We ran hybrid DFT (HSE06) on Ga5Al2N7 (space group Imm2, #44) and found that its formation energy is -0.81 eV/atom.
When CuSn4S8 (space group F-43m, #216) is calculated with r²SCAN+rVV10, the elongation of the equilibrium shape is 1, the flatness of the equilibrium shape is 1, the share of the equilibrium shape on its main form of face is 100 %, the mean surface energy of the equilibrium shape is 0.213 J/m², the formation energy of a 5 nm particle is -0.447 eV per atom and the sphericity of the equilibrium shape is 0.85.